Computed values

Calculations on amorphous Si0.554N0.446:H (17 at.% H, 2.351 g/cm3) with r2SCAN+rVV10 (remark: a learned potential made the glass) yield a Young's modulus of 135.325 GPa, a mean bond length of 1.876 Å, a formation energy of -0.604 eV/atom and a pressure of -2.332 GPa.

With r2SCAN+rVV10, we obtain for amorphous C58H42 at 1.821 g/cm³ (remark: a learned potential made the glass) a Young's modulus of 124.077 GPa, a mean coordination of 3.382, a mean bond length of 1.464 Å, a formation energy of 0.126 eV/atom and a pressure of 6.329 GPa.

With r2SCAN+rVV10, we obtain for amorphous boron-nitrogen (76 at.% B and 24 at.% N, 2.393 g/cm3) (remark: a learned potential made the glass) a Young's modulus of 315.265 GPa, a mean coordination of 4.505, a mean bond length of 1.684 Å, a formation energy of -0.249 eV/atom and a pressure of -4.357 GPa.

Calculations on In7GaSe8 [R3m] with DFT-r2SCAN yield a Young's modulus of 30 GPa.

With DFT-r2SCAN, we obtain for LuAgMg4S6 [Fddd] a Young's modulus of 115 GPa.